DFT results

With WC, we obtain for tetragonal Na₂InGaSe₄ in No. 82 a unit cell volume of 453.7 Å³ and a number of formula units Z of 2. Calculations on tetragonal ScTiFe₄Ge₂ in No. 123 with r2SCAN meta-GGA yield a unit cell volume of 111.8 Å³ and a number of formula units Z of 1. With OFR2, we obtain for orthorhombic HfZrTi₂As₂ in No. 63 a unit cell volume of 413.1 Å³ and a number of formula units Z of 4. Calculations on orthorhombic CH₃Cl in No. 36 with r2SCAN+rVV10 yield a unit cell volume of 224.0 Å³ and a number of formula units Z of 4. With DFT (PBEsol), we obtain for trigonal InAlN₂ in No. 156 a unit cell volume (4 atoms) of 51.66 Å³ and a volume per atom of 12.91 Å³. With rev-vdW-DF2, we obtain for monoclinic SiS₂ in No. 14 a unit cell volume of 273.4 Å³, a number of formula units Z of 4 and a volume per atom of 22.78 Å³. With SevenNet-0 (machine-learned potential), we obtain for NaScF4 in R-3m a unit cell volume (hexagonal axes) of 228.6 Å³, a number of atoms in the cell of 18 and a volume per atom of 12.70 Å³. With DFT (PBEsol), we obtain for double perovskite Ba₂YSbO₆ a unit cell volume (Z = 4) of 592.0 Å³ and a volume per atom of 14.80 Å³.